{"formula": "Be4MgN4Zn", "sg": "P2/m, no. 10", "xc": "DFT-r2SCAN", "magnetic moment per formula unit [μB]": 0.00}
{"formula": "NaO8PuW2", "sg": "I-4, no. 82", "xc": "DFT-r2SCAN", "magnetic moment per formula unit [μB]": 5.00}
{"formula": "MoSSe", "sg": "P-3m1, no. 164", "xc": "rev-vdW-DF2", "magnetic moment per formula unit [μB]": 0.00}
{"formula": "H6MnNaRb2", "sg": "P-3m1, no. 164", "xc": "HISS", "remark": "another spin order may be lower", "magnetic moment per formula unit [μB]": 2.0}
{"formula": "LiNiVO4", "sg": "P4122", "xc": "r²SCAN+U", "remark": "the magnetic order is undecided", "magnetic moment per formula unit [μB]": 0.00}
{"formula": "Fr2HgO2", "sg": "I4/mmm, no. 139", "xc": "DFT-r2SCAN", "magnetic moment per formula unit [μB]": 0.00}
{"formula": "CuNaS2Zn", "sg": "P3m1, no. 156", "xc": "HSEsol", "magnetic moment per formula unit [μB]": 0.00}
{"formula": "BaCdS2", "sg": "Pnma, no. 62", "xc": "r²SCAN+rVV10", "magnetic moment per formula unit [μB]": 0.00}
{"formula": "SrFePt", "sg": "Imma", "xc": "rSCAN", "remark": "another spin order may be lower", "magnetic moment per formula unit [μB]": 2.75}
{"formula": "Cu2O4Si", "sg": "I-42d, no. 122", "xc": "DFT-PBEsol", "remark": "other calculations of this phase find no net moment", "magnetic moment per formula unit [μB]": 1.26}
{"formula": "BRh3Tl", "sg": "Pm-3m, no. 221", "xc": "DFT-PBE", "magnetic moment per formula unit [μB]": 0.00}
{"formula": "AgNb2O6", "sg": "Immm, no. 71", "xc": "DFT-r2SCAN", "magnetic moment per formula unit [μB]": 0.00}
{"formula": "Nb4Te4W", "sg": "I4/m, no. 87", "xc": "DFT-r2SCAN", "magnetic moment per formula unit [μB]": 0.00}
{"formula": "CsTiCl3", "sg": "P63/mmc", "xc": "DFT-r2SCAN", "remark": "doubtful; other calculations of this phase find no net moment", "magnetic moment per formula unit [μB]": 2.0}
{"formula": "Co4Ge3Hf", "sg": "I4/mmm, no. 139", "xc": "DFT-HSE06", "remark": "doubtful: it relaxed to a cell whose proportions differ from the given one's by over 8%; another spin order may be lower", "magnetic moment per formula unit [μB]": 3.86}
{"formula": "GeN6Ti2W", "sg": "Ibca, no. 73", "xc": "DFT-r2SCAN", "magnetic moment per formula unit [μB]": 0.00}
{"formula": "HfO6TaV", "sg": "P4_2nm, no. 102", "xc": "DFT-PBEsol", "remark": "other calculations of this phase find no net moment", "magnetic moment per formula unit [μB]": 2.00}
{"formula": "Cs2CoSe2", "sg": "Ibam", "xc": "DFT-r2SCAN", "magnetic moment per formula unit [μB]": 0.00}
{"formula": "OSeZr", "sg": "P4/nmm, no. 129", "xc": "r²SCAN+rVV10", "magnetic moment per formula unit [μB]": 0.00}
{"formula": "AlBaMg2Pd", "sg": "P4/mmm, no. 123", "xc": "DFT-r2SCAN", "magnetic moment per formula unit [μB]": 0.9}
{"formula": "BeGe5Sb2", "sg": "P-4m2, no. 115", "xc": "DFT-r2SCAN", "magnetic moment per formula unit [μB]": 0.00}
{"formula": "Heusler Mn2VGa", "sg": "Fm-3m", "xc": "optB86b-vdW", "magnetic moment per formula unit [μB]": 2.0}
{"formula": "NbP27Zr26", "sg": "Fm-3m, no. 225", "xc": "DFT-r2SCAN", "magnetic moment per formula unit [μB]": 0.00}
{"formula": "S3Sb2", "sg": "I-43d, no. 220", "xc": "DFT-r2SCAN", "magnetic moment per formula unit [μB]": 0.00}